According to r²SCAN, AgNi2O4 (P2/m) has a unit cell volume (Z = 1) of 82.32 Å³.
At the r²SCAN+rVV10 level, LiNdSe2 (R-3m) shows a unit cell volume (hexagonal axes) of 294.1 Å³, a number of atoms in the cell of 12 and a volume per atom of 24.51 Å³.
According to r²SCAN, Sc8Au6InSn (C2/m) has a unit cell volume (Z = 2) of 647.9 Å³.
At the r²SCAN level, TaCoNiAl5 (Pmm2) shows a unit cell volume (Z = 1) of 110.4 Å³.
At the GGA-PBEsol level, In2TeSe (P4mm) shows a unit cell volume (4 atoms) of 108.9 Å³ and a volume per atom of 27.23 Å³.
According to LDA, Pb5SnTe6 (C2/m) has a unit cell volume (24 atoms) of 774.5 Å³.
According to GGA-PBE, TiWO4 (P-421m) has a unit cell volume of 133.2 Å³ and a number of formula units Z of 2.
At the MACE-MPA-0 (machine-learned potential) level, Hf4S (Pm-3m) shows a unit cell volume of 109.2 Å³ and a number of formula units Z of 1.
According to r²SCAN, wurtzite-stannite Ag2ZnGeS4 has a unit cell volume (Z = 2) of 343.5 Å³ and a volume per atom of 21.47 Å³.
According to HSE12, Mg2ScCu3 (P4/mmm) has a unit cell volume of 98.86 Å³, a number of atoms in the cell of 6 and a volume per atom of 16.48 Å³.
According to LDA, Sb4Te3Se3 (Cm) has a unit cell volume of 565.3 Å³, a number of atoms in the cell of 20 and a volume per atom of 28.27 Å³.
At the r²SCAN level, Zr2GaP (R-3m) shows a unit cell volume (hexagonal axes, 12 atoms) of 232.7 Å³ and a volume per atom of 19.39 Å³.